Simulation summary

Compound, Symmetry, Theory, Remark, Relative energy E_rel (reference: I4/mmm ordering) [meV atom⁻¹]
yttrium bismuth telluride Y4BiTe3, Cmmm, PET-MAD-S 1.6 (machine-learned potential), -, -1.547
gold tin bismuth antimonide Au4Sn2BiSb, P2, rMS-RPBEl, doubtful: it includes the strain energy of another functional's geometry, 0.783